According to r²SCAN+rVV10 with HSE06 band edges, Pa-3 MgSe2(110) on P-4m2 Si3Ge(112) [diamond structure (110)] has a valence-band offset (MgSe2 minus Si3Ge) of -1.05 eV and a conduction-band offset (MgSe2 minus Si3Ge) of 0.790 eV.
At the r²SCAN with HSE06 band edges level, a Zn(Mg) center in magnesium selenite in #62 (at the defect's most favorable μ limit) (remark: further charges may be stable) shows a defect formation enthalpy with the Fermi energy at midgap of 0.30 eV.
At the r²SCAN+rVV10 level, HfCu3Te4 in #215 shows a bulk elastic modulus of 37 GPa.
According to r²SCAN, Ca2AlSbO6 in P21/c (at 300 K) has a lattice thermal conductivity (k_L) of 7.9 W/m-K, a phonon thermal conductivity of the isotopically pure crystal of 8.0 W/m-K, a lattice thermal conductivity including grain-boundary scattering (100 nm grains) of 5.3 W/m-K, a phonon thermal diffusivity of 2.8 mm²/s, a heat capacity at constant volume (C_v) of 2.83 MJ/(m³ K) and an anharmonic phonon linewidth as a percentage of phonon frequency (weighted by heat capacity) of 1.6.
According to r²SCAN+rVV10, Cu2KSe2 in #139 has a shear modulus of 17 GPa and an elastic modulus (E) of 46 GPa.
At the HSE12 level, AuV8 in #139 (+2% (001) biaxial strain) shows a theoretical band gap of 0.0 eV.
At the r²SCAN level, AlSrON in #29 shows a C44 of 51.7 GPa, a C55 of 62.2 GPa and a C66 of 38.3 GPa.
According to r²SCAN+D3(BJ), Sn2S2SeTe in #156 (uniaxial [1-100] strain of -1%) has a cell parameter a of 3.777 Å, a c of 12.47 Å, a mass per unit volume of 5.440 g/cm3, a mean NN distance of 2.663 Å, a min. Sn–1NN distance of 2.597 Å and a longest Sn bond length in the first coordination shell of 2.895 Å.
At the r²SCAN level, La4N2BrCl in #187 shows a ⟨q_Bader⟩(La) of 1.37 e, a ⟨q_Bader⟩(N) of -1.87 e, a ⟨q_Bader⟩(Br) of -0.85 e and a ⟨q_Bader⟩(Cl) of -0.89 e.
At the r²SCAN+SOC level, p-type carriers in potassium terephthalate in #14 (remark: The holes are so heavy that they may hop rather than move in bands, which the calculation assumes) shows a thermoelectric power (TEP) at 600 K with doping of 1e+18 per cubic centimetre of 794 uV/K, a thermoelectric power (TEP) at 600 K with doping of 1e+19 per cubic centimetre of 596 uV/K, a thermoelectric power (TEP) at 600 K with doping of 1e+20 per cubic centimetre of 398 uV/K and a thermoelectric power (TEP) at 600 K with doping of 1e+21 per cubic centimetre of 200 uV/K.
According to r²SCAN, Fe4MgY in #216 has an electric field gradient V_zz at Y of 0.00 ×10²¹ V/m², an electric field gradient V_zz at Mg of 0.00 ×10²¹ V/m², an electric field gradient V_zz at Fe of -7.62 ×10²¹ V/m² and a η of the EFG at Fe of 0.00.
According to r²SCAN, InY3O6 in #148 has an electron DOS mass m_de of 0.47 m0, a N_c at room temperature of 8.1e+18 cm⁻³, an energy separation to the next conduction band of 1.20 eV, an effective mass (holes) of 3.6 m0, a DOS effective mass m*_DOS (holes) of 11 m0 and a hole effective density of states (Nv) at room temperature of 9.2e+20 cm⁻³.
According to r²SCAN+U, manganese(II) tetrafluoroborate in #62 has a mass per unit volume of 3.01 g/cm3.
At the r²SCAN level, UAcLiO5 in #15 shows a d_NN(Li–O) of 1.93 Å, a d_NN(U–O) of 2.03 Å and a d_NN(Ac–O) of 2.47 Å.
At the r²SCAN level, Ir3Cr(111) surface in #221 (remark: on (111), with the saddle 0.08 eV below the gas) shows a dissociative adsorption barrier of gas-phase H2O (r2SCAN) of 0.00 eV.
At the r²SCAN+SOC level, Al2Au4AgMn in #166 shows a magnetocrystalline anisotropy energy per unit volume of 0.89 MJ/m³ and a magnetocrystalline energy of 0.73 meV per magnetic atom.
According to r²SCAN+rVV10, Ba4SiP4 in #137 has an electron DOS mass m_de of 0.82 m0, a N_c at room temperature of 1.9e+19 cm⁻³, an energy separation to the next conduction band of 0.48 eV, an effective mass (holes) of 0.97 m0, a DOS effective mass m*_DOS (holes) of 1.5 m0 and a hole effective density of states (Nv) at room temperature of 4.8e+19 cm⁻³.
Experiment gives In2O3 (Ia-3) an electronic permittivity of 4.5 and a refractive index of 1.95 (at 1250 nm). According to PBEsol, bixbyite In2O3 in Ia-3 (remark: doubtful) has an average ε_∞ of 4.912 and a directionally averaged long-wavelength refractive index of 2.216.
According to r²SCAN, Zn3Ag2O4 in #156 has a ΔH_f of -1.0 eV atom⁻¹.
According to r²SCAN, KGeH3 in Pnma has a net spin moment of 0.0 μB/atom.
At the r²SCAN+D3(BJ) level, AgYSrSTe2(010) surface in #63 (21.4 Å thick film) shows a surface ionisation energy of 3.7 eV.
According to r²SCAN, Cu2BaP2 in #139 has an interband ε_2 averaged over 800–2500 nm of 9.3.
In experiments on TiNi (Pm-3m), the formation enthalpy is -15.9 kcal/mol (CsCl type, 298 K). At the PBEsol level, B2 nitinol shows a ΔH_f of -0.4 eV atom⁻¹.
At the MEAM (force field) level, Co7FeMn2 in #1 shows a transverse sound velocity v_t of the polycrystalline aggregate of 2.393 km s⁻¹ and a Θ_D (elastic) of 359.1 K.
According to r²SCAN, InCu2Se2S in #9 has a d_NN(Cu–S) of 2.25 Å, a d_NN(Cu–Se) of 2.38 Å and a d_NN(In–S) of 2.48 Å.
At the r²SCAN level, AlY2Ge in #38 shows a net spin moment of 0.0 μB/atom.
At the r²SCAN level, Dy5Si3C in #193 shows an electric field gradient V_zz at Si of 3.96 ×10²¹ V/m², a η of the EFG at Si of 0.22, an electric field gradient V_zz at C of -1.20 ×10²¹ V/m² and a η of the EFG at C of 0.00.
According to r²SCAN+rVV10, Cs6Cd6Te11 in P1 (no spin) has a ΔH_f of -0.9 eV atom⁻¹.
According to HLE16, C12H20CoN2O12 in C2/m (at 1.5 GPa) has a net spin moment of 0.1 μB/atom.
At the r²SCAN level, Al5Pt4Y2 in #69 shows a shear modulus of 64.8 GPa, an elastic modulus (E) of 168 GPa, a Poisson's coefficient ν of 0.29, a mass per unit volume of 9.07 g/cm3, a modulus of hydrostatic compression of 135 GPa and a universal elastic anisotropy index of 0.11.
According to r²SCAN with HSE06 band edges, an Y(i) center in YRbO2 in #166 (remark: further charges may be stable) has a (3+/+) charge transition level above the VBM of 3.83 eV and a (3+/+) charge transition level below the CBM of 1.33 eV.
At the r²SCAN+rVV10 level, LuBa3Sb3 in #15 shows an average Bader volume per Ba atom of 30.8 Å3, an average Bader volume per Lu atom of 18.6 Å3 and an average Bader volume per Sb atom of 51.4 Å3.